TiSiC2 [P3m1] by LDA => average volume per atom 11 Å³/atom
SrZnSb<sub>2</sub> [Pnma, #62] by r2SCAN => mean Sb 3d5/2 core-level shift due to screening 0.30 eV
Ti<sub>3</sub>Cr<sub>4</sub>As<sub>7</sub> [R-3m, #166] by r2SCAN => ρ 6.04 g/cm3, signed distance to the hull of all other phases (positive above) 5 meV/atom, E<sub>coh</sub> 4.12 eV atom⁻¹, electronic density of states at the Fermi level N(E<sub>F</sub>) 0.46 per eV per atom
YLuP<sub>2</sub>O<sub>8</sub> [I-4m2, #119] by PBE => K<sub>0</sub> 137 GPa
K<sub>2</sub>MgI<sub>4</sub> [I4/mmm, #139] by HSE06@PBE => calculated minimum direct band gap 3.819 eV
tetragonal perovskite BaTiO<sub>3</sub>, (001) biaxial strain, ε<sub>∥</sub> = +1.5%, ε<sub>⊥</sub> = 0 by GW (G0W0@PBE) => calculated bandgap energy 3.2 eV; vs measured: unstrained BaTiO3 (P4mm): band gap 3.3 eV
AlSb doped to 10^18.5 cm⁻³ with zinc, grown at 530 °C in 10^−3 bar of hydrogen with the anion chemical potential a fraction 0.5 of the way from the anion-poor to the anion-rich limit, and subsequently annealed at 350 °C by HSE (33% exact exchange) with Kumagai-Oba correction => acceptor ionisation energy 0.0337 eV
C40 VSi<sub>2</sub> by PBE => E<sub>form</sub> -0.5 eV atom⁻¹; vs measured: formation enthalpy -125.52 kJ/mol (298 K)
RbSnBi [P63mc] by PBE => ρ 5.38 g/cm3, signed distance to the hull of all other phases (positive above) -28 meV/atom, E<sub>coh</sub> 2.43 eV atom⁻¹
GaAlPSb [Pmm2, #25], [010] axis strained uniaxially by -2.4% by PBEsol (remark: doubtful: the gap is so narrow that the bands may be crossed or inverted) => calculated bandgap energy 0.0 eV